HSE06 + SOC run on Zn₀.₃₇₅Hg₀.₆₂₅Te/MgTe heterostructure grown on MgTe(001) finished: electron barrier from the first layer into the second = 1.626 eV, hole barrier from the first layer into the second = 1.028 eV, calculated first layer's gap = 0.349 eV, calculated second layer's gap = 3.003 eV
DFT-PBEsol run on Heusler TiPd2Sn (Fm-3m) finished: energy of formation = -0.64 eV/atom
r2SCAN with HSE06 band edges run on 2H-CuAlO2 (P63/mmc), C on O's site, in the growth that favours it most finished: formation energy with Fermi level in mid gap = 7.11 eV
DFT-PBEsol run on CoAgPtNiAl₄ (Pmm2, No. 25), 2/2 SL finished: calculated band gap = 0.00 eV
DFT-r2SCAN run on Ba₂Zn₂ClF₇ (P2₁/m, No. 11) finished: electrons per atom (filled shells, Ba 5p) = 6.0, band centre from the valence band top (filled shells, Ba 5p) = -9.59 eV, electrons per atom (filled shells, Zn 3d) = 10, band centre from the valence band top (filled shells, Zn 3d) = -3.27 eV, electrons per atom (filled shells, Cl 3p) = 5.7, band centre from the valence band top (filled shells, Cl 3p) = -1.15 eV
r2SCAN+U run on calcium bismuth nickel oxide Ca₂BiNiO₆ (P2₁/m, No. 11) finished: states at Fermi level with spin-orbit coupling = 0.12 per eV per atom
DFT-r2SCAN run on HfFeIr₂Co₂AlGa (Pm, No. 6), 2/2 SL finished: net moment = 0.75 μB/atom
DFT-r2SCAN run on sodium magnesium hydride NaMgH₃ (Pnma, No. 62) finished: highest phonon frequency = 1491 cm-1, mean phonon frequency = 623 cm-1, Debye temperature of the mean phonon frequency = 1195 K, widest phonon gap = 143 cm-1, zero point energy = 115.8 meV/atom, isochoric specific heat at 298 K = 1.37 J/(g K)
r2SCAN with HSE06 band edges run on La2MgPtO6 (P21/c), Mg on Pt's site (remark: further charges may be stable) finished: unpaired electrons (charge -1) = 1, unpaired electrons (charge -2) = 0.00
DFT-r2SCAN run on titanium sulfide TiS (P6₃/mmc, No. 194) finished: mean Fermi velocity = 2.746 10⁵ m/s
DFT-r2SCAN run on Hf3BN2 (Immm) finished: calculated band gap = 0.00 eV
r2SCAN+rVV10 run on La₆Sb₃Se₂S (C2/m, No. 12) finished: states at the Fermi level per eV per atom of its element (La 5d) = 0.62, states at the Fermi level per eV per atom of its element (La 4f) = 0.12, states at the Fermi level per eV per atom of its element (Sb 5s) = 0.002, states at the Fermi level per eV per atom of its element (Sb 5p) = 0.10, states at the Fermi level per eV per atom of its element (Se 4p) = 0.055, states at the Fermi level per eV per atom of its element (S 3p) = 0.045
DFT-r2SCAN run on calcium gallium germanide Ca₂Ga₂Ge (C2/m, No. 12) finished: reflectance (450 nm) = 55 %, reflectance (550 nm) = 56 %, reflectance (633 nm) = 52 %, reflectance (650 nm) = 52 %
DFT-r2SCAN run on Sc3IrAl3Ge2 (P-62m) finished: reflectance (450 nm) = 48 %, reflectance (550 nm) = 50 %, reflectance (633 nm) = 48 %, reflectance (650 nm) = 47 %
DFT-PBEsol run on VRh4Pt4 (I4/mmm), (110) surface, 11.5 Å film finished: density of states within about 0.2 eV of the Fermi level = 1.030 states/eV per atom
HSE06 + SOC run on hafnium titanium palladium arsenide Hf₂TiPd₄As₄ (Pm, No. 6) finished: undoped carriers of each sign (300 K) = 1.1e+20 per cm³, undoped carriers of each sign (600 K) = 1.7e+20 per cm³, undoped carriers of each sign (900 K) = 2.5e+20 per cm³
r2SCAN+rVV10 run on matlockite-type BaBrF (P4/nmm, No. 129) finished: electrons per atom (filled shells, Ba 5p) = 6.0, band centre from the valence band top (filled shells, Ba 5p) = -10.29 eV, electrons per atom (filled shells, Br 4p) = 5.8, band centre from the valence band top (filled shells, Br 4p) = -0.73 eV, electrons per atom (filled shells, F 2p) = 5.8, band centre from the valence band top (filled shells, F 2p) = -2.74 eV
DFT-r2SCAN run on Y(SeO₃)₂ (P2₁/c, No. 14) finished: vibrational free energy (50 K) = 65 meV/atom, vibrational free energy (100 K) = 63 meV/atom, vibrational free energy (200 K) = 52 meV/atom, vibrational free energy (298 K) = 33 meV/atom, vibrational free energy (600 K) = -62 meV/atom, vibrational free energy (1000 K) = -242 meV/atom
PET-OMAD-S (machine-learned potential) run on La-Pt-Pd compound La₃PtPd₈ (R3̄m, No. 166) finished: energy of formation = -0.75 eV/atom
r2SCAN+rVV10 and r2SCAN run on HgGeS (P3m1, No. 156) finished: elastic constant (C11) = 64.8 GPa, elastic constant (C12) = 18.4 GPa, elastic constant (C13) = 13.7 GPa, elastic constant (C33) = 27.7 GPa, elastic constant (C44) = 2.1 GPa, elastic constant (C14) = -3.1 GPa
DFT-HSE06 run on alpha-quartz SiO₂ (P3₂21, No. 154), fluorine at the oxygen position next to an oxygen vacancy finished: net spin moment (charge +1) = 0 μB, net spin moment (charge 0) = 1 μB, net spin moment (charge -1) = 0 μB
DFT-r2SCAN run on Sr₂Ru₂GeN (Immm, No. 71) finished: states at the Fermi level per eV per atom of its element (Sr 4d) = 0.22, states at the Fermi level per eV per atom of its element (Ru 4d) = 0.74, states at the Fermi level per eV per atom of its element (Ge 4s) = 0.025, states at the Fermi level per eV per atom of its element (Ge 4p) = 0.25, states at the Fermi level per eV per atom of its element (N 2p) = 0.26
r2SCAN+rVV10 run on MoNi3As3 (Pmm2) finished: density = 8.53 g/cm³, energy above competing phases = 41 meV/atom, cohesive energy = 4.56 eV/atom, states at Fermi level = 0.46 per eV per atom
r2SCAN with HSE06 band edges run on zircon-type ScPO₄, nitrogen at the oxygen position, Δμ at the growth limit of lowest defect ΔHf finished: formation energy with Fermi level in mid gap = 1.54 eV